Cd4TeSeS2 [I-42m], S on the Te site (S_Te), growth conditions giving the lowest defect formation energy by r²SCAN+rVV10 with HSE06 band edges -> defect formation energy E^f for a mid-gap Fermi level -0.10 eV
MgAl2O4 [Cmcm], F-on-O substitution (F_O), 4c position, (x, y, z) = (0, 0.45, 0.25), growth chemical potentials minimizing the defect's E_form by r²SCAN with HSE06 band edges (remark: further charges may be stable) -> defect formation energy E^f for a mid-gap Fermi level -0.04 eV